DFT results

formula  space group  case  theory  remark  result  experimental value
Mg2HfS4  P4122  -  HSE  -  calculated smallest direct band-gap energy E_g,dir 2.68 eV; bandgap calculated with spin–orbit coupling (SOC) 2.63 eV; calculated minimum vertical band gap in the presence of SOC 2.63 eV  -
Ca2MgTeO6  P21/c, monoclinic  temperature: 600 K  r²SCAN  -  Λ_median of heat-carrying phonons 16 nm; median group velocity of heat-carrying phonons 3.8 km s⁻¹; median τ of heat-carrying phonons 3.8 ps  -
YNb2Ga4  I4/mmm, tetragonal  -  r²SCAN  -  B_0 126 GPa  -
Rb3Na3CdBr8  R-3m, rhombohedral  -  r2SCAN+rVV10  -  modulus of the sodium nuclear quadrupole coupling e²Qq/h 0.646 MHz; frequency of the uppermost Na NQR line 0.325 MHz; EFG V_zz (Cd) 1.20 ×10²¹ V/m²; electric field gradient asymmetry η at the cadmium nucleus 0.00  -
double perovskite Sr2MnReO6(001) surface  -  top layer half a plane of Sr2O2, then 2 O, MnRe, 2 O, Sr2O2 and 2 O  r²SCAN  -  E_surf 1.13 J m-2  -
Co7Au  Fm-3m, cubic  -  GGA-PBEsol  doubtful: the cell is unstable against strain in DFT  B_0 234 GPa  -
BiIrO4  P21/c, monoclinic  -  r²SCAN  -  Drude plasma frequency 1.12 eV; rms electron group velocity at E_F 1.19 ×10⁵ m/s; product of electrical resistivity ρ and carrier mean free path λ 53.3 ×10⁻¹⁶ Ω m²; lowest Drude plasma frequency 0.90 eV; largest principal plasma frequency 1.42 eV; ρλ product along the best axis 35.6 ×10⁻¹⁶ Ω m²  -
C16H14MnN3O4  P-1, triclinic  -  HSE  -  calculated smallest direct band-gap energy E_g,dir 3.39 eV; bandgap calculated with spin–orbit coupling (SOC) 3.39 eV  -
Sb2S  P-3m1  -  HSE  -  bandgap calculated with spin–orbit coupling (SOC) 0.08 eV  -
TiP2O7  C2/c, monoclinic  -  r²SCAN  -  energy above the ground-state hull 17 meV per atom; atomization energy per atom 5.81 eV per atom; volumetric mass density 3.25 g/cm³  TiP2O7 (cubic, Pa-3): density = 3.106 g/cm³ (x-ray data)
PrCoSi  P4/nmm, tetragonal  -  r²SCAN  -  imaginary part of the interband dielectric function at 0.5 eV 26; imaginary part of the interband dielectric function at 0.75 eV 35; imaginary part of the interband dielectric function at 1 eV 32; imaginary part of the interband dielectric function at 1.25 eV 28; imaginary part of the interband dielectric function at 1.5 eV 20; imaginary part of the interband dielectric function at 2 eV 17  -
Ba2Cu3O5  Cmmm, orthorhombic  -  r²SCAN  -  rms displacement of Ba along the a axis at 298 K 0.076 Å; rms displacement u_rms of Ba along [010] at T = 298 K 0.085 Å; √⟨u_c²⟩ of Ba at 298 K 0.083 Å; rms displacement of Cu along the a axis at 298 K 0.067 Å; rms displacement u_rms of Cu along [010] at T = 298 K 0.063 Å; √⟨u_c²⟩ of Cu at 298 K 0.097 Å  -